First-principles data

tetragonal Ga3HfZn (space group #123) by GGA-PBE => total magnetic moment 0.00 μB/formula unit
triclinic C12H36Cl12O6S6Tc3 (space group #2) by r²SCAN0 (remark: another spin order may be lower) => total magnetic moment 9.0 μB/formula unit
scheelite-type BaMoO4 (space group #88) by r2SCAN meta-GGA => total magnetic moment 0.00 μB/formula unit
rhombohedral Co3Fe4Ge (space group #166) by r2SCAN meta-GGA => total magnetic moment 16.33 μB/formula unit